Calculated properties

PBE run on WMoGeSi3 (Amm2) finished: unit-cell volume (12 atoms) = 168.8 Å³, volume per atom = 14.07 Å³
HSE06+D3 run on CuNb2HS4 (Pmma) finished: unit-cell volume (Z = 2) = 230.6 Å³, volume per atom = 14.41 Å³
PBEsol run on K4Au4Se7S (Imm2) finished: unit-cell volume (32 atoms) = 855.9 Å³
r2SCAN+U run on Sr39CaLaCu15O64 (P1) finished: unit-cell volume = 1715 Å³, number of formula units Z = 1
PBEsol run on Sc2GaIn3N6 (Cm) finished: unit-cell volume = 279.8 Å³, number of formula units Z = 2, volume per atom = 11.66 Å³
r²SCAN run on MgVIrZn (F-43m) finished: unit-cell volume = 228.1 Å³, number of atoms in the cell = 16
optB88-vdW run on phase II CsNO3 finished: unit-cell volume (45 atoms) = 777.6 Å³
AM05 run on PbHfO2S (P4/mmm) finished: unit-cell volume = 85.32 Å³, number of formula units Z = 1, volume per atom = 17.06 Å³
r²SCAN run on Ag3RhF6 (C2/m) finished: unit-cell volume (20 atoms) = 275.8 Å³
r²SCAN run on LiRhSiO4 (Imma) finished: unit-cell volume (Z = 4) = 270.2 Å³, volume per atom = 9.650 Å³
PBEsol run on TiNbC2 (P4/mmm) finished: unit-cell volume = 41.99 Å³, number of formula units Z = 1
r²SCAN run on Sr2CuH6 (I4/mmm) finished: unit-cell volume = 201.1 Å³, number of formula units Z = 2